Computed values

compound, method, remark, result
La on Ga2AsSb(001), r2SCAN with HSE06 band edges, this method failed a lab check: a barrier's change between two contacts on one III–V crystal; this method failed a lab check: a barrier's change between two nitrides or other such compounds on Si or Ge, Schottky barrier height for electrons -0.211 eV; Schottky barrier height for holes 0.623 eV
Ti₂Ga/InP(110) Schottky contact, r2SCAN with HSE06 band edges, this method failed its lab check, Schottky barrier height for electrons 0.35 eV; Schottky barrier height for holes 0.99 eV
"Fm-3m Ag(111) on R-3c GaF3(01-12), fit 4", r2SCAN+rVV10 with HSE06 band edges, this method failed a lab check: a barrier's change between two metals on one substrate, Schottky barrier height for electrons 0.405 eV; Schottky barrier height for holes 7.36 eV
Na(110)/YF₃(010), r2SCAN+rVV10 with HSE06 band edges, -, Schottky barrier height for electrons 2.16 eV
Ta₂N(101̄0) contact on rhombohedral Ga₂O₃(011̄2), r2SCAN+rVV10 with HSE06 band edges, this method failed a lab check: a barrier's change between two metals on one substrate, Schottky barrier height for electrons 0.552 eV; Schottky barrier height for holes 4.08 eV
NbB on diamond(001), r2SCAN with HSE06 band edges, this method failed its lab check, Schottky barrier height for electrons 4.34 eV; Schottky barrier height for holes 0.96 eV
Cu(111) contact on ZnSiO₃(100), r2SCAN+rVV10 with HSE06 band edges, this method failed a lab check: a barrier's change between two metals on one substrate, Schottky barrier height for electrons 2.23 eV; Schottky barrier height for holes 3.32 eV
Pt(110) contact on BiO₂(100), r2SCAN+rVV10 with HSE06 band edges, this method failed a lab check: a barrier's change between two metals on one substrate, Schottky barrier height for electrons 0.921 eV; Schottky barrier height for holes 1.39 eV
P63/mmc Hf(10-11) on P21212 As2SO6(001), r2SCAN+rVV10 with HSE06 band edges, this method failed a lab check: a barrier's change between two metals on one substrate, Schottky barrier height for electrons 3.11 eV; Schottky barrier height for holes 2.61 eV
TaN/BP(001) Schottky contact, r2SCAN with HSE06 band edges, this method failed a lab check: a barrier's change between two contacts on one III–V crystal; this method failed a lab check: a barrier's change between two nitrides or other such compounds on Si or Ge, Schottky barrier height for electrons 1.07 eV; Schottky barrier height for holes 0.87 eV
Yb/CdSe(101̄0) Schottky contact, r2SCAN with HSE06 band edges, this method failed a lab check: a barrier's change between two contacts on one III–V crystal; this method failed a lab check: a barrier's change between two nitrides or other such compounds on Si or Ge, Schottky barrier height for electrons -0.54 eV; Schottky barrier height for holes 1.96 eV
Pt(001)/La₂SiO₅(100), r2SCAN+rVV10 with HSE06 band edges, -, Schottky barrier height for electrons 3.71 eV
PrMg₂(111) contact on CaTa₄O₁₁(112̄0), r2SCAN+rVV10 with HSE06 band edges, this method failed a lab check: a barrier's change between two metals on one substrate; 4f levels left out, Schottky barrier height for electrons 0.403 eV; Schottky barrier height for holes 4.55 eV
TiN(100) contact on TlSe(211), r2SCAN+rVV10 with HSE06 band edges, this method failed a lab check: a barrier's change between two metals on one substrate, Schottky barrier height for electrons 0.0522 eV; Schottky barrier height for holes 0.470 eV
Ta₂Se(001) contact on NiWO₄(010), r2SCAN+rVV10 with HSE06 band edges, this method failed a lab check: a barrier's change between two metals on one substrate, Schottky barrier height for electrons 1.04 eV; Schottky barrier height for holes 2.85 eV
HfN(100) contact on SrCN₂(011̄2), r2SCAN+rVV10 with HSE06 band edges, this method failed a lab check: a barrier's change between two metals on one substrate, Schottky barrier height for electrons 0.57 eV; Schottky barrier height for holes 3.84 eV